DFT results

Task: estimate the PBEsol result for GeSiN2O (Cc).
Answer: conventional cell volume 257.8 Å³ and number of atoms in the cell 20